YPdIn (P6̄2m, No. 189) by r2SCAN meta-GGA -> reflectance trough wavelength 420 nm, reflectance at the dip minimum 42 %
LaRh₄As₃ (P4/mmm, No. 123) by r2SCAN meta-GGA -> bandwidth of hyperbolic dispersion 0.00 eV, average interband dielectric loss factor ε″ over the 800–2500 nm band 38
Mg₂PtZn (Cmcm, No. 63) by r2SCAN meta-GGA -> V/N 16.9 Å3/atom
ScHf₂NbN₄ (P2/m, No. 10) by r2SCAN meta-GGA -> electric field gradient Vzz at Sc -0.33 ×10²¹ V/m², η of the EFG at Sc 0.90, magnitude of CQ(Sc) 1.77 MHz, highest Sc NQR frequency 0.347 MHz, electric field gradient Vzz at Nb -1.49 ×10²¹ V/m², η of the EFG at Nb 0.84
La₃SbS₆ (Cmc2₁, No. 36) by r2SCAN+rVV10 -> S 3p orbital occupancy per atom 4.7, band center ε_3p − E_VBM of occupied S states -2.20 eV
MgCuZn (Imma, No. 74), (101) face by RPBE -> RPBE ΔE_ads(*Cl) -1.27 eV, ΔE_OH* (RPBE) -0.72 eV, Cl adsorption energy minus OH adsorption energy (RPBE) -0.55 eV
La₄O₄SeS₂ (Amm2, No. 38) by r2SCAN meta-GGA -> La 5d orbital occupancy per atom 1.3, band center ε_5d − E_VBM of occupied La states -2.72 eV, La 4f orbital occupancy per atom 0.2, band center ε_4f − E_VBM of occupied La states -1.93 eV, O 2p orbital occupancy per atom 4.7, band center ε_2p − E_VBM of occupied O states -2.50 eV
Ta₂W₅ (R3̄m, No. 166) by OFR2 -> density of states N(E) averaged over approximately EF ± 0.2 eV 0.378 states/eV per atom
NH₄Sb(PO₄)F·H₂O (P1̄, No. 2) by HSE06 hybrid DFT -> calculated smallest valence-to-conduction band separation at the same k-point 5.64 eV, calculated band-gap energy (incl. SOC) 5.41 eV, calculated minimum direct band gap with spin-orbit coupling 5.59 eV
Ga₂AsP(001) with a Mo₂C overlayer by r2SCAN with HSE06 band edges (remark: this method failed a lab check: a barrier's change between two contacts on one III–V crystal; this method failed a lab check: a barrier's change between two nitrides or other such compounds on Si or Ge) -> electron Schottky barrier 1.07 eV, hole Schottky barrier 0.74 eV
CsAuCl₄ (C2/c, No. 15) by r2SCAN+rVV10 shifted to the HSE06 gap -> direct absorption onset at α = 1 μm⁻¹ 3.13 eV, calculated optical absorption onset relative to Eg 0.10 eV, direct absorption onset at α = 10 μm⁻¹ 3.42 eV, α_direct at λ = 589 nm 0.00 per μm, η_max of an ideal 0.5 μm thick solar cell (direct transitions only) 3.2 %
Pd₆AuCu₂Sn₃ (Pmmm, No. 47), under biaxial strain of -2.25% in the (010) plane by BEEF-vdW -> density of states N(E) averaged over approximately EF ± 0.4 eV 0.474 states/eV per atom, E(ε) − E(0) 6.697 meV atom⁻¹, ⟨σ∥⟩ (tension positive) -2.876 GPa